First-principles data

compound; space group; theory; result
Al2AuHf6; P-62m; r²SCAN; "C11 217 GPa; C12 94.0 GPa; C13 82.4 GPa; C33 202 GPa; C44 84.7 GPa"
AlO2Tl; R32; a fit to the RPA's screening (on r2SCAN's bands); inverse screening length 1.28 Å⁻¹
Pd2Zn; Pnma; r²SCAN; "unscreened Drude plasma energy 4.63 eV; minimum principal-axis bare plasma energy ħω_p,min 3.85 eV; plasmonic figure of merit −ε′/ε″ at 633 nm 0.47; solar absorptance αs (opaque) 35 %; visible light transmittance of a 10 nm film 24 %; width of the photon-energy range with hyperbolic dispersion 0.00 eV"
ZnHPO4·H2O; P-1; r2SCAN+rVV10; "C24 4.2 GPa; C25 -0.2 GPa; C26 11.0 GPa; C34 -2.1 GPa; C35 9.5 GPa; C36 -2.9 GPa"